Computed values

compound	space group	functional	remark	average Fermi velocity [10⁵ m/s]
hexagonal Mg1 P1	P-6m2, No. 187	optB86b-vdW	doubtful	6.434
cubic Cd1 Mg3	Pm-3m, No. 221	DFT (r2SCAN)	doubtful	10.70
tetragonal Ir1 Pt1 Sc2	P4/mmm, No. 123	N12	-	5.476
hexagonal Te1 Zr1	P-6m2, No. 187	WC	doubtful	2.648